DFT results

Crystal  Symmetry  System  Theory  Remark  Result
Ge2 Si2 Y3  C2/m  -  r2SCAN  -  volume 21.2 Å³/atom
VCrMn2  P4/mmm  -  r2SCAN  -  mean spins with what they induce (V) 2.52 μB; mean spins with what they induce (Cr) 3.19 μB; mean spins with what they induce (Mn) 3.33 μB
LiTbS2  R-3m  -  DD-r²SCANH  4f levels left out  calculated band gap 3.27 eV
BaAu  Pnma  -  the RPA on the bulk modulus (on r²SCAN's orbitals)  -  bulk modulus by the RPA 34.1 GPa
As1 In2 P1  I4̄2d  As self-interstitial, optimal growth conditions for forming the defect  r²SCAN+rVV10 with HSE06 band edges  -  formation energy with Fermi level at valence band top (charge +1) 2.16 eV; formation energy with Fermi level at valence band top (charge 0) 3.01 eV; formation energy with Fermi level at valence band top (charge -1) 4.05 eV
Ba1 Ir1 O4 Sr1  I4mm  -  HSE06  -  calculated gap of one spin 1.37 eV
TaMn4Ir  F-43m  -  r2SCAN  -  states at the Fermi level per eV per atom of its element (Ta 5d) 0.39; states at the Fermi level per eV per atom of its element (Mn 3d) 0.63; states at the Fermi level per eV per atom of its element (Ir 5d) 0.40
O6 Tc2 W1  P4₂/mnm  -  r²SCAN+U  -  shear modulus 87 GPa; Young's modulus 234 GPa
Br3 C1 Li1 N2 Sr2  Fd3̄m  Na incorporated on the Sr sublattice, optimal growth conditions for forming the defect  r²SCAN with HSE06 band edges  further charges may be stable  formation energy with Fermi level at valence band top (charge 0) 2.80 eV; formation energy with Fermi level at valence band top (charge -1) 4.08 eV
Ca1 Ir1 La1 O6  P3̄1c  -  r2SCAN  -  resistivity times mean free path along worst axis 63.8 ×10⁻¹⁶ Ω m²; spin polarisation of current 100 %
Al1 In1 O2  R3̄m  absolute temperature 300 K  r2SCAN  These force constants put the top of the spectrum at 704 cm⁻¹, where frozen waves give 798, so the fit is doubtful  frequency below which heat is carried in 100 nm grains (50%) 166 cm-1; frequency below which heat is carried in 100 nm grains (90%) 394 cm-1
Sr4PdBi2Sb2  C2/m  -  r²SCAN+rVV10  -  calculated band gap with spin-orbit coupling 0.00 eV
Ba1 In5 Rh2  Immm  -  r2SCAN  -  volume 24.2 Å³/atom
WC-type zirconium monotelluride  -  absolute temperature 600 K  r2SCAN  metallic, and in good metals electrons carry most of the heat; the lattice part leaves out scattering by electrons, so may be too high  lattice thermal conductivity 12 W/(m K); isotopically pure lattice thermal conductivity 13 W/(m K); lattice thermal conductivity in 100 nm grains 8.3 W/(m K); lattice thermal diffusivity 7.2 mm²/s; isochoric heat capacity 1.69 MJ/(m³ K); heat capacity weighted anharmonic linewidth percent of frequency 0.77
NiAs-type aluminum phosphide  P6₃/mmc  neutral Al-on-P antisite, supercell size: 72 atoms  TASK  -  density of states within about 0.4 eV of the Fermi level 0.105 states/eV per atom
Ir1 Ni3 Se8  P3̄m1  -  r²SCAN+rVV10  -  nearest neighbours (Ni–Se) 2.37 Å; nearest neighbours (Ir–Se) 2.46 Å
CaCu5-type lanthanum pentanickel  P6/mmm  -  r²SCAN+rVV10  -  spin moment of Ni 0.49 μB
Hf1 Ni2 Si2  I4/mmm  -  PBEsol  -  volume 13.2 Å³/atom
ZrTiSnSe6  P3m1  +1.5% uniaxial strain along [0001]  r²SCAN+D3(BJ)  -  volume 24.9 Å³/atom
Bi1 Ir1 O6 Rh1  P4₂nm  -  r2SCAN  -  sizes of spin moments (with spin-orbit coupling, Ir) 0.39 μB
CuAu-ordered Ga₂AsP  -  -  r2SCAN  -  hole Frohlich coupling 0.178; hole polaron binding 7.6 meV; mean longitudinal polar phonon 42 meV
Mg1 O6 W1 Zr1  P4₂nm  -  HSE06  -  electronic permittivity 4.51; refractive index 2.12; birefringence 0.071; reflectance below the gap 0.129; electronic polarisability 13.5 Å³ per formula unit
Ag2 Ba1 Mg1 O8 V2  P3̄  -0.8% strain applied along the [0001] axis  HSE06+BSE  -  binding energy of the lowest direct exciton 0.998 eV; energy of the lowest bright exciton 3.756 eV; refractive index at 589 nm with excitons 2.172
Be2 Mg1 Se3  Cc  -  r²SCAN+U, scaled to measurement  -  energy of Mn²⁺'s emission from r2SCAN+U 2.16 eV